r²SCAN gives TiMn2B4 [Immm, no. 71] (remark: metallic, and in good metals electrons carry most of the heat) a B/G of 1.09, a longitudinal acoustic velocity of 9.75 km/s, a S-wave velocity V_S of 6.27 km/s, an average sound velocity of 6.88 km/s, a θ_D of 1004 K and a minimum lattice thermal conductivity of 3.0 W/m·K.
r²SCAN shifted to the HSE06 gap predicts that NaLi4ReO6 [C2/m, no. 12] has an absorption threshold for vertical transitions at α = 1 μm⁻¹ of 3.90 eV, a calculated blueshift of the absorption onset from the bandgap of 0.18 eV, an absorption threshold for vertical transitions at α = 10 μm⁻¹ of 4.04 eV, an α_direct at λ = 589 nm of 0.00 per μm and an ideal solar cell efficiency for a 0.5 μm thick absorber with direct absorption only of 0.1 %.
r²SCAN+rVV10 predicts that Pb(111) on Hf-ended SrHfO3(010) (orthorhombic perovskite structure) has a film–substrate separation of 2.68 angstrom.
rev-vdW-DF2 predicts that ordered Ta0.75Nb0.25Se2 [R3m, no. 160] (remark: doubtful: the cells may differ in a second way, such as a distortion that only some of them made, so their differences needn't come from the stated change) has a density of states within about 0.4 eV of the Fermi energy of 0.667 states/eV per atom and a mixing energy relative to TaSe2 and NbSe2 in the R3m structure of -1.573 meV atom⁻¹.
r²SCAN predicts that RbK2RuO4 [I-4] has a hole effective mass in the ab plane of 23 m_0 and a c-axis hole effective mass of 12 m_0.
r²SCAN+U gives BaMoO3 [P4/mmm] a formation energy with respect to competing phases of -51 meV atom⁻¹.
r²SCAN predicts that Zr3CoIr2Al3 [P-62m, no. 189] has a N(E_F) including spin-orbit coupling of 0.45 per eV per atom and an E_coh (SOC) of 5.83 eV per atom.
r²SCAN+rVV10 with HSE06 band edges predicts that a missing Br atom in KInBr3 [P-3, no. 147] (6g site at (0.09, 0.39, 0.12), under growth conditions most favorable to the defect) has a formation energy at the VBM for charge state +1 of -1.30 eV, a formation energy at the VBM for charge state 0 of 1.17 eV and a formation energy at the VBM for charge state -1 of 3.38 eV.
r²SCAN predicts that PtIn4Ga [I4_1/amd, no. 141] has a CIELAB lightness of 88, an a* (CIELAB colour) of -1, a CIELAB b* (+ yellow, − blue) of -3 and a chroma C* of 3.
r²SCAN predicts that Y3RhIr2ZnSn2 [Amm2] has a N(E_F) including spin-orbit coupling of 0.56 per eV per atom.
r²SCAN shifted to the HSE06 gap predicts that LuBiCd2O6 [R-3, no. 148] has a calculated blueshift of the absorption onset from the bandgap of 0.23 eV, an absorption threshold for vertical transitions at α = 10 μm⁻¹ of 3.39 eV, an α_direct at λ = 589 nm of 0.00 per μm and an ideal solar cell efficiency for a 0.5 μm thick absorber with direct absorption only of 7.4 %.
r²SCAN predicts that ordered Ba0.5Sr0.5BiO3 [P2_1, no. 4] (300 K) has a 3rd-order/2nd-order force ratio in percent for thermal displacements with classical statistics of 18, a percent of heat-carrying phonon scattering due to four-phonon processes of 12 and a percentage contribution of tunneling to thermal conductivity of 33.